Y5Ge3 (P63/mcm), Ge 3d core level, reference: germanium, in space group 227
functional: r²SCAN
binding energy EB (EF = 0): 28.23 eV
core-level shift: -1.13 eV
core-level shift excluding final-state screening: -0.96 eV
BE shift due to core-hole screening: -0.17 eV

Ti3TaN4 (Pm-3m), Ta 4f core level, reference: tantalum, in space group 229
functional: r²SCAN
binding energy EB (EF = 0): 23.91 eV
core-level shift: 2.31 eV
core-level shift excluding final-state screening: 2.30 eV
BE shift due to core-hole screening: 0.01 eV

LaY3In4 (Pmma), Y 3d core level, reference: yttrium, in space group 194
functional: r²SCAN
binding energy EB (EF = 0): 156.14 eV
core-level shift: 0.34 eV
core-level shift excluding final-state screening: 0.51 eV
BE shift due to core-hole screening: -0.17 eV

MnPt (P4/mmm), platinum 4f core state, reference: platinum, in space group 225
functional: r²SCAN
binding energy EB (EF = 0): 72.15 eV
core-level shift: 1.08 eV
core-level shift excluding final-state screening: 0.40 eV
BE shift due to core-hole screening: 0.68 eV